* Cr6SbSe5 (P-62m): PBEsol+DMFT at 600 K with a fixed double counting DMFT magnetic-ion character of the band-edge states (lesser of the two edge values, 0 if there is no gap or a broad band defines it) 0.00 %, DMFT lasting moment m averaged over the Cr sites 3.94 μB
* Pd13Si2 (P-1): r2SCAN second-order elastic constant C45 10.7 GPa, second-order elastic constant C46 11.8 GPa, second-order elastic constant C56 -4.4 GPa